| Formula | Space group | System | Theory | κL ∥ a (within one 100 nm grain) [W/mK] | κL along b in a single 100 nm grain [W/mK] | Intragranular κ_lat along the c axis (grain size 100 nm) [W/mK] |
|---|---|---|---|---|---|---|
| triclinic C14H12Co3N2O12 | P-1, no. 2 | temperature: 300 K | r2SCAN+rVV10 | 2.3 | 2.0 | 2.6 |